Computed values

Q: What does r2SCAN+D3(BJ) give for β-hafnium nitride bromide?
A: The conventional cell volume (hexagonal axes) is 330.0 Å³, the number of formula units Z is 6 and the volume per atom is 18.33 Å³.

Task: estimate the PBEsol result for Pd5Ni (P4/mmm, #123).
Answer: conventional cell volume 83.58 Å³ and number of atoms in the cell 6

Q: What does PBEsol give for Li3La (Pm-3m, #221)?
A: The conventional cell volume (Z = 1) is 105.4 Å³ and the volume per atom is 26.34 Å³.

Task: estimate the PET-OMat-S (machine-learned potential) result for SrCuAs (P-6m2, #187).
Answer: conventional cell volume 68.60 Å³, number of atoms in the cell 3 and volume per atom 22.87 Å³

Task: estimate the r2SCAN result for Mn (Im-3m) (remark: not the ground state).
Answer: conventional cell volume (2 atoms) 21.64 Å³ and volume per atom 10.82 Å³

Task: estimate the PBEsol result for Co4C2AsCl (P-6m2, #187).
Answer: conventional cell volume (8 atoms) 84.56 Å³

Q: What does PBEsol give for SrAg6F8 (R-3, #148)?
A: The conventional cell volume (hexagonal axes, Z = 3) is 686.9 Å³.

Q: What does PBEsol give for Pb2HfNbO6 (P4mm, #99)?
A: The conventional cell volume is 136.2 Å³, the number of formula units Z is 1 and the volume per atom is 13.62 Å³.

Task: estimate the HSE06 result for antifluorite potassium sulfide.
Answer: conventional cell volume (Z = 4) 407.8 Å³

Q: What does r2SCAN give for BaSr2O3 (Fddd)?
A: The conventional cell volume is 1778 Å³ and the number of atoms in the cell is 96.

Task: estimate the PBEsol result for SnWO5 (I4mm, #107).
Answer: conventional cell volume (Z = 2) 259.4 Å³ and volume per atom 18.53 Å³

Q: What does PET-OMAD-S (machine-learned potential) give for Ga3SbAs2 (P3m1, #156)?
A: The conventional cell volume (Z = 1) is 147.6 Å³.

Task: estimate the MACE-MPA-0 (machine-learned potential) result for Pb3C2Ge (P3m1, #156).
Answer: conventional cell volume (Z = 1) 135.4 Å³ and volume per atom 22.57 Å³

Q: What does PET-OMat-S (machine-learned potential) give for SiZrO4 (I-4m2, #119)?
A: The conventional cell volume (Z = 2) is 140.3 Å³.

Task: estimate the r2SCAN result for Lu2C (P-3m1).
Answer: conventional cell volume 62.28 Å³ and number of atoms in the cell 3

Task: estimate the rev-vdW-DF2 result for AlB2-type BaGa2 (P6/mmm).
Answer: conventional cell volume 88.05 Å³, number of atoms in the cell 3 and volume per atom 29.35 Å³